Compound & Symmetry & System & Method & Remark & Result \\
\hline
Y2SiO4(CO3) & P-1 & electrons & HSE06 + spin-orbit coupling & - & maximum PF/τ at 300 K 17 ×10¹⁰ W/(m K² s); maximum PF/τ at 600 K 19 ×10¹⁰ W/(m K² s); maximum PF/τ at 900 K 21 ×10¹⁰ W/(m K² s) \\
Bi$_{4}$O$_{4}$Se$_{3}$ & No. 38 & n-type carriers & r²SCAN + spin-orbit coupling & The undoped crystal's own electrons and holes change the coefficient by 10 μV/K or more up to 10¹⁹ per cm³ at 600 K and up to 10²⁰ at 900 K, and the second set's often at heavier doping and lower temperature too. Those values, of which some even have their sign reversed, hang on the gap, and on giving electrons and holes the same relaxation time. r2SCAN usually makes a gap too narrow. HSE06 gives these bands a gap of 0.71 eV & (PF/τ)_max (300 K, abs(S) ≥ 100 μV/K) 3.9 ×10¹⁰ W/(m K² s) \\
chalcopyrite MgSnAs2 & I-42d & holes & HSE06 + spin-orbit coupling & - & (PF/τ)_max (300 K, abs(S) ≥ 100 μV/K) 7.1 ×10¹⁰ W/(m K² s); (PF/τ)_max (600 K, abs(S) ≥ 100 μV/K) 27 ×10¹⁰ W/(m K² s) \\
Cl$_4$K$_2$Pt & P4/mmm & positive charge carriers (holes) & HSE06 + spin-orbit coupling & - & maximum PF/τ at 300 K 18 ×10¹⁰ W/(m K² s); maximum PF/τ at 600 K 22 ×10¹⁰ W/(m K² s); maximum PF/τ at 900 K 21 ×10¹⁰ W/(m K² s) \\
Zn$_2$YLaAs$_2$O$_2$ & P4mm, #99 & conduction electrons & r²SCAN + spin-orbit coupling & - & maximum PF/τ at 300 K 7.4 ×10¹⁰ W/(m K² s); maximum PF/τ at 600 K 25 ×10¹⁰ W/(m K² s); maximum PF/τ at 900 K 47 ×10¹⁰ W/(m K² s) \\
Ag$_{2}$SiTe$_{3}$ & No. 9 & n-type carriers & HSE06 + spin-orbit coupling & - & (PF/τ)_max (300 K, abs(S) ≥ 100 μV/K) 1.4 ×10¹⁰ W/(m K² s) \\
cubic perovskite RbPbCl$_{3}$ & - & n-type carriers & r²SCAN + spin-orbit coupling & - & maximum PF/τ at 300 K 1.7 ×10¹⁰ W/(m K² s); maximum PF/τ at 600 K 4.7 ×10¹⁰ W/(m K² s); maximum PF/τ at 900 K 10 ×10¹⁰ W/(m K² s) \\
La$_{3}$Cu$_{3}$Sb$_{4}$ (lanthanum copper antimonide) & No. 220 & n-type carriers & r²SCAN + spin-orbit coupling & The undoped crystal's own electrons and holes change the coefficient by 10 μV/K or more up to 10¹⁹ per cm³ at 600 K and up to 10¹⁹ at 900 K, and the second set's often at heavier doping and lower temperature too. Those values hang on the gap, and on giving electrons and holes the same relaxation time. r2SCAN usually makes a gap too narrow. HSE06 gives these bands a gap of 0.40 eV & maximum PF/τ at 300 K 4.0 ×10¹⁰ W/(m K² s); maximum PF/τ at 600 K 11 ×10¹⁰ W/(m K² s); maximum PF/τ at 900 K 19 ×10¹⁰ W/(m K² s) \\
Ag$_{2}$Ga$_{2}$Te$_{3}$S & No. 5 & p-type transport & r²SCAN + spin-orbit coupling & The undoped crystal's own electrons and holes change the coefficient by 10 μV/K or more up to 10¹⁸ per cm³ at 900 K, and the second set's often at heavier doping and lower temperature too. Those values hang on the gap, and on giving electrons and holes the same relaxation time. r2SCAN usually makes a gap too narrow. HSE06 gives these bands a gap of 1.32 eV & maximum PF/τ at 300 K 7.4 ×10¹⁰ W/(m K² s); maximum PF/τ at 600 K 22 ×10¹⁰ W/(m K² s); maximum PF/τ at 900 K 34 ×10¹⁰ W/(m K² s) \\
CdV$_{2}$O$_{6}$ (cadmium vanadium oxide) & No. 12 & p-type transport & r²SCAN + spin-orbit coupling & - & maximum PF/τ at 300 K 26 ×10¹⁰ W/(m K² s); maximum PF/τ at 600 K 30 ×10¹⁰ W/(m K² s); maximum PF/τ at 900 K 31 ×10¹⁰ W/(m K² s) \\
InSbSe & No. 6 & n-type carriers & HSE06 + spin-orbit coupling & - & (PF/τ)_max (300 K, abs(S) ≥ 100 μV/K) 2.6 ×10¹⁰ W/(m K² s); (PF/τ)_max (600 K, abs(S) ≥ 100 μV/K) 19 ×10¹⁰ W/(m K² s) \\
stephanite (Ag$_{5}$SbS$_{4}$) & - & n-type carriers & r²SCAN + spin-orbit coupling & The undoped crystal's own electrons and holes change the coefficient by 10 μV/K or more up to 10¹⁸ per cm³ at 900 K, and the second set's often at heavier doping and lower temperature too. Those values hang on the gap, and on giving electrons and holes the same relaxation time. r2SCAN usually makes a gap too narrow. HSE06 gives these bands a gap of 1.54 eV & (PF/τ)_max (300 K, abs(S) ≥ 100 μV/K) 2.3 ×10¹⁰ W/(m K² s); (PF/τ)_max (600 K, abs(S) ≥ 100 μV/K) 11 ×10¹⁰ W/(m K² s); (PF/τ)_max (900 K, abs(S) ≥ 100 μV/K) 24 ×10¹⁰ W/(m K² s) \\